Computed values

| formula | symmetry | system | functional | remark | result |
|---|---|---|---|---|---|
| PtTi7 intermetallic | Fm-3m, No. 225 | - | LAK | doubtful: the average over energy may be far from the value at the Fermi level itself, and can even change the other way | D(E) averaged from about 0.2 eV below to about 0.2 eV above E_F 1.506 states/eV per atom |
| calcium silver silicide (Ca2AgSi2) | C2/m, No. 12 | - | r²SCAN | - | DOS at E_F 0.31 per eV per atom |
| Cu2HgSiSe3S | Cm | - | r²SCAN | - | mean optical dielectric constant 10.46 |
| HfZrSbP | R3m | - | PBEsol | - | frequency of the lowest Γ-point optical mode (negative values denote imaginary frequencies) 134.5 cm-1 |
| C20H13I | R-3, No. 148 | - | HSE06 | - | calculated E_g^dir 3.96 eV; calculated band gap with SOC 3.97 eV; calculated E_g^dir (with SOC) 3.97 eV |
| beryllium cadmium tin arsenide (BeCdSn2As4) | I-4, No. 82 | - | PET-OMAD-S (machine-learned potential) | - | compression modulus 58 GPa |
| barium platinum silicide (BaPtSi3) | I4mm, No. 107 | - | r²SCAN | - | TCR at 300 K 0.39 % per K; ρ(77 K) 3.1 micro-ohm cm; lowest 8 nm nanowire resistivity among the three axes at 300 K 38 micro-ohm cm; current-weighted MFP at 300 K 6.9 nm; Drude relaxation time at 300 K 8.7 fs; κ_el at 300 K from the Wiedemann–Franz relation 28 W/m·K |
| K2UGeO6 | P4_2/m, No. 84 | - | r²SCAN | - | calculated E_g^dir (with SOC) 2.28 eV |
| chromium iron boride (CrFeB) | Fmmm, No. 69 | - | r²SCAN | - | Cr 3d electron count per atom (filled states) 5.1; occupied Cr 3d band centre relative to E_F -2.43 eV; Fe 3d electron count per atom (filled states) 6.7; occupied Fe 3d band centre relative to E_F -2.84 eV; B 2p electron count per atom (filled states) 2.7; occupied B 2p band centre relative to E_F -4.70 eV |
| Mg2SnGeN4 | Pmn2_1, No. 31 | Al replacing Mg (Al_Mg) | HSE06 | - | ε(1+/0) − E_v 2.70 eV; E_c − ε(1+/0) 0.03 eV |
| ZrNiPt intermetallic | Cmcm, No. 63 | - | r²SCAN | - | compression modulus 197 GPa |
| manganese indium nitride (Mn7InN2) | P4/mmm, No. 123 | - | r²SCAN | - | compression modulus 108 GPa |
| Ni4IrCu3 | P2/c | - | r²SCAN | - | ΔE_f 0.06 eV/atom |
| RhTe(10-10)/SiGe(110) interface | - | - | r²SCAN+rVV10 with HSE06 band edges | this method failed a lab check: a barrier's change between two metals on one substrate | n-type barrier height 0.813 eV; p-type barrier height 0.195 eV |
| Er3Si5(0001)/Si(111) contact with As dopant atoms on interfacial Si sites | - | 1.3 × 10¹⁴ atoms per square centimeter | HSE06 | a lone dopant may differ; an idealized interface; the same calculation in r2SCAN failed its lab check | electron injection barrier at the contact 0.18 eV; barrier height for hole injection from the contact 0.97 eV |
| scandium niobium oxide (ScNbO4) | Pnc2, No. 30 | electron carriers | HSE06+SOC | - | absolute Seebeck coefficient S(T = 600 K) at doping level N = 1e+18 cm⁻³ -782 μV/K; absolute Seebeck coefficient S(T = 600 K) at doping level N = 1e+19 cm⁻³ -584 μV/K; absolute Seebeck coefficient S(T = 600 K) at doping level N = 1e+20 cm⁻³ -387 μV/K; absolute Seebeck coefficient S(T = 600 K) at doping level N = 1e+21 cm⁻³ -199 μV/K |